First-principles data

Within r2SCAN+rVV10, triclinic CdHgLi4S8Sn2 [P1] is found to have a unit cell volume of 369.6 Å³, a number of atoms in the cell of 16 and a volume per atom of 23.10 Å³.

orthorhombic InLaNi2 [Pmma] was studied in r2SCAN, where its unit cell volume (8 atoms) equals 154.6 Å³.